Computed values

* BaCa2Au4 [Immm, #71]: r²SCAN zz component of the Ba electric-field-gradient tensor in its principal axis system -2.34 ×10²¹ V/m², η of the EFG at Ba 0.53, size of the Ba NMR quadrupolar coupling C_Q 13.3 MHz, frequency of the uppermost Ba NQR line 6.97 MHz, zz component of the Ca electric-field-gradient tensor in its principal axis system 0.62 ×10²¹ V/m², η of the EFG at Ca 0.70
* PbSn2Cl6 [P2_1/c, #14]: r²SCAN+rVV10 zz component of the Pb electric-field-gradient tensor in its principal axis system 17.5 ×10²¹ V/m², η of the EFG at Pb 0.14, zz component of the Sn electric-field-gradient tensor in its principal axis system -9.02 ×10²¹ V/m², η of the EFG at Sn 0.11
* CsCuSe4 [P2_12_12_1, #19]: r²SCAN+rVV10 zz component of the Cs electric-field-gradient tensor in its principal axis system -4.44 ×10²¹ V/m², η of the EFG at Cs 0.59, size of the Cs NMR quadrupolar coupling C_Q 0.369 MHz, frequency of the uppermost Cs NQR line 0.076 MHz, zz component of the Cu electric-field-gradient tensor in its principal axis system -2.47 ×10²¹ V/m², η of the EFG at Cu 0.48
* Ag2ZrSeS2 [C2/m, #12]: r²SCAN zz component of the Zr electric-field-gradient tensor in its principal axis system -5.05 ×10²¹ V/m², η of the EFG at Zr 0.99, size of the Zr NMR quadrupolar coupling C_Q 21.5 MHz, frequency of the uppermost Zr NQR line 5.70 MHz, zz component of the Se electric-field-gradient tensor in its principal axis system 8.50 ×10²¹ V/m², η of the EFG at Se 0.78